We ran r2SCAN+rVV10 on rhombohedral CaCdCl4 (space group R-3m) and found that its unit cell volume (hexagonal axes, Z = 3) is 467.8 Å³.
We ran MACE-MPA-0 (machine-learned potential) on zinc-blende MgSe and found that its unit cell volume (8 atoms) is 216.7 Å³.
We ran HISS on tetragonal Lu4ZrAg5 (space group P4/mmm) and found that its unit cell volume (Z = 1) is 223.8 Å³.
We ran HSE06 on cubic ZrMnCoSn (space group F-43m) and found that its unit cell volume (16 atoms) is 239.9 Å³.